Simulation summary

[r²SCAN+U] BaNiF6 [R-3m], (11-20) surface, ending in 2 F over BaNiF2: filled surface-state position with respect to the VB maximum = 0.18 eV, tensile surface stress τ averaged over in-plane directions = 0.6 N/m
[r2SCAN meta-GGA] KSi2P3 [C2/c, No. 15], (11-1) surface plane, terminated by Si over 2 P and 2 P: filled surface-state position with respect to the VB maximum = 1.13 eV, tensile surface stress τ averaged over in-plane directions = 0.7 N/m